Calculated properties

| formula | space group | theory | result |
|---|---|---|---|
| Ca4Al6O13 | I-43m | DFT-r2SCAN | unit cell volume (Z = 2) 680.2 Å³; volume per atom 14.79 Å³ |
| In5N2Sb3 | I-4m2 | DFT (LDA) | unit cell volume (Z = 2) 505.9 Å³ |
| La2Pt3Hg3 | Amm2 | optB88-vdW | unit cell volume (Z = 2) 356.8 Å³ |
| intermetallic AuAg9InSn | Pm | MACE-MPA-0 (machine-learned potential) | unit cell volume 225.8 Å³; number of formula units Z 1; volume per atom 18.82 Å³ |
| Zn4S3Se | P3m1 | Stillinger-Weber (force field) | unit cell volume 329.6 Å³; number of formula units Z 2 |
| Ca4Sb2N | I4/mmm | r²SCAN+rVV10 | unit cell volume 360.8 Å³; number of formula units Z 2 |
| SnGe3Si10 | R3m | DFT-r2SCAN | unit cell volume (hexagonal axes) 904.0 Å³; number of atoms in the cell 42 |
| lanthanum zirconium nickel arsenide (LaZrNi2As2) | P-3m1 | DFT-r2SCAN | unit cell volume 109.4 Å³; number of formula units Z 1; volume per atom 18.23 Å³ |